| crystal | symmetry | functional | remark | result |
|---|---|---|---|---|
| dolomite-type MgCd(CO$_3$)$_2$ | R$\bar{3}$ | r2SCANh | - | total spin moment 0.00 μB per formula unit |
| RbFeSe$_2$ | C2/c | r2SCAN+rVV10 | - | net moment per formula unit 0.00 μB |
| LiNi$_4$CuSi$_2$ | P4/mmm | r²SCAN | - | magnetic moment per formula unit 0.00 μB |
| Rh$_4$TlAs$_3$ | Imm2 | r²SCAN | - | net moment 0.00 μB/formula unit |
| Mg$_8$Mn | I4/mmm | r²SCAN | - | total spin moment per formula unit 4.10 μB |
| NaZn$_4$SnAs$_2$ | R$\bar{3}$m | r²SCAN | - | total magnetic moment per formula unit 0.00 μB |
| La$_3$FeAl$_2$O$_9$ | Cmmm | r2SCAN+rVV10 | another spin order may be lower | net moment 1.77 μB/formula unit |
| W6Fe7 | R-3m | TASK | other calculations of this phase find no net moment | magnetic moment 16.31 μB per formula unit |
| Pd$_2$MnGe | P6$_3$/mmc | r²SCAN | - | total spin moment 0.00 μB/formula unit |
| Ca$_2$SiO$_4$ | Pbam | r²SCAN | - | net moment per formula unit 0.00 μB |
| SbTe2F6 | P-1 | HSE06+D3 | - | net magnetic moment 0.00 μB per formula unit |
| MgW$_2$N$_4$ | R$\bar{3}$m | r²SCAN | - | total spin moment 0.00 μB per formula unit |
| Na$_2$BaNpF$_8$ | I$\bar{4}$m2 | r²SCAN | - | magnetic moment 3.0 μB per formula unit |
| ScHfGaGe$_3$ | Amm2 | r²SCAN | - | net moment 0.00 μB/formula unit |
| Li$_2$ReBr$_4$Cl$_2$ | P$\bar{1}$ | rVV10 | not the ground state | total magnetic moment 3.00 μB/formula unit |
| TmAu2Ge2 | I4/mmm | r²SCAN | 4f moments left out | net moment 0.00 μB/formula unit |